DFT results

With r²SCAN+rVV10, we obtain for FeCoRb$_{2}$S$_{4}$ in #70 (at 300 K) (remark: These force constants put the top of the spectrum at 394 cm⁻¹, where frozen waves give 440, so the fit is doubtful) a grain-interior phonon thermal conductivity parallel to a at 100 nm grain size of 2.5 W/m-K, an intragranular κ$_{lat}$ along the b axis (grain size 100 nm) of 0.75 W/m-K and a κ$_{L}$ ∥ c (within one 100 nm grain) of 0.44 W/m-K.
With r²SCAN, we obtain for ZnNa$_{2}$B$_{6}$O$_{11}$ in #15 (at 300 K) an intragranular κ$_{lat}$ along the b axis (grain size 100 nm) of 1.1 W/m-K and a κ$_{L}$ ∥ c (within one 100 nm grain) of 1.2 W/m-K.
With r²SCAN+U, we obtain for BiCrGeO6 in P42nm (at 300 K) a grain-interior phonon thermal conductivity parallel to a at 100 nm grain size of 8.7 W/m-K, an intragranular κ$_{lat}$ along the b axis (grain size 100 nm) of 8.7 W/m-K and a κ$_{L}$ ∥ c (within one 100 nm grain) of 7.9 W/m-K.
With r²SCAN+rVV10, we obtain for Sr$_{4}$BaTe$_{5}$ in #139 (at 600 K) a grain-interior phonon thermal conductivity parallel to a at 100 nm grain size of 2.9 W/m-K, an intragranular κ$_{lat}$ along the b axis (grain size 100 nm) of 2.9 W/m-K and a κ$_{L}$ ∥ c (within one 100 nm grain) of 1.7 W/m-K.
With r²SCAN+U, we obtain for Nb$_{2}$NiMg$_{2}$O$_{8}$ in #15 (at 300 K) a grain-interior phonon thermal conductivity parallel to a at 100 nm grain size of 3.3 W/m-K, an intragranular κ$_{lat}$ along the b axis (grain size 100 nm) of 4.2 W/m-K and a κ$_{L}$ ∥ c (within one 100 nm grain) of 5.1 W/m-K.
With r²SCAN, we obtain for CdHPO$_{3}$ in #148 (at 300 K) a grain-interior phonon thermal conductivity parallel to a at 100 nm grain size of 1.4 W/m-K, an intragranular κ$_{lat}$ along the b axis (grain size 100 nm) of 1.4 W/m-K and a κ$_{L}$ ∥ c (within one 100 nm grain) of 1.6 W/m-K.
Calculations on CaBe2As2 in P-3m1 (at 600 K) with r²SCAN yield a grain-interior phonon thermal conductivity parallel to a at 100 nm grain size of 10 W/m-K, an intragranular κ$_{lat}$ along the b axis (grain size 100 nm) of 10 W/m-K and a κ$_{L}$ ∥ c (within one 100 nm grain) of 5.0 W/m-K.
Calculations on W$_{2}$CrLiO$_{8}$ in #15 (at 600 K) with r²SCAN+U yield a grain-interior phonon thermal conductivity parallel to a at 100 nm grain size of 2.2 W/m-K, an intragranular κ$_{lat}$ along the b axis (grain size 100 nm) of 1.8 W/m-K and a κ$_{L}$ ∥ c (within one 100 nm grain) of 3.3 W/m-K.
Calculations on CoSr$_{2}$N$_{2}$ in #139 (at 300 K) with r²SCAN yield a grain-interior phonon thermal conductivity parallel to a at 100 nm grain size of 4.9 W/m-K, an intragranular κ$_{lat}$ along the b axis (grain size 100 nm) of 4.9 W/m-K and a κ$_{L}$ ∥ c (within one 100 nm grain) of 7.0 W/m-K.
Calculations on Cr$_{2}$ScAgO$_{8}$ in #119 (at 300 K) with r²SCAN yield a grain-interior phonon thermal conductivity parallel to a at 100 nm grain size of 1.6 W/m-K, an intragranular κ$_{lat}$ along the b axis (grain size 100 nm) of 1.6 W/m-K and a κ$_{L}$ ∥ c (within one 100 nm grain) of 1.5 W/m-K.
With r²SCAN, we obtain for SnMnAg$_{2}$S$_{4}$ in #121 (at 300 K) a grain-interior phonon thermal conductivity parallel to a at 100 nm grain size of 0.95 W/m-K, an intragranular κ$_{lat}$ along the b axis (grain size 100 nm) of 0.95 W/m-K and a κ$_{L}$ ∥ c (within one 100 nm grain) of 0.51 W/m-K.
With r²SCAN+rVV10, we obtain for La$_{4}$N$_{2}$Se$_{3}$ in #15 (at 600 K) a grain-interior phonon thermal conductivity parallel to a at 100 nm grain size of 1.1 W/m-K, an intragranular κ$_{lat}$ along the b axis (grain size 100 nm) of 1.2 W/m-K and a κ$_{L}$ ∥ c (within one 100 nm grain) of 1.1 W/m-K.
Calculations on LaMoO4 in Cmcm (at 300 K) with r²SCAN+U yield a grain-interior phonon thermal conductivity parallel to a at 100 nm grain size of 6.2 W/m-K, an intragranular κ$_{lat}$ along the b axis (grain size 100 nm) of 1.9 W/m-K and a κ$_{L}$ ∥ c (within one 100 nm grain) of 2.8 W/m-K.
With r²SCAN+U, we obtain for orthorhombic gadolinium orthoferrite (T/K = 300) a grain-interior phonon thermal conductivity parallel to a at 100 nm grain size of 3.5 W/m-K, an intragranular κ$_{lat}$ along the b axis (grain size 100 nm) of 3.8 W/m-K and a κ$_{L}$ ∥ c (within one 100 nm grain) of 3.7 W/m-K.
With r²SCAN, we obtain for SnCa$_{2}$O$_{4}$ in #74 (at 300 K) a grain-interior phonon thermal conductivity parallel to a at 100 nm grain size of 8.5 W/m-K, an intragranular κ$_{lat}$ along the b axis (grain size 100 nm) of 6.3 W/m-K and a κ$_{L}$ ∥ c (within one 100 nm grain) of 6.3 W/m-K.
With r²SCAN, we obtain for SrGeO$_{3}$ in #19 (at 300 K) a grain-interior phonon thermal conductivity parallel to a at 100 nm grain size of 1.8 W/m-K, an intragranular κ$_{lat}$ along the b axis (grain size 100 nm) of 1.6 W/m-K and a κ$_{L}$ ∥ c (within one 100 nm grain) of 1.1 W/m-K.